DFT results

Formula  Space group  Functional  Magnetic moment [μB per atom]
BaCoSeSO8  Cm  r2SCAN  0.2
Ba3Sc4O9  R-3m  r2SCAN  0.0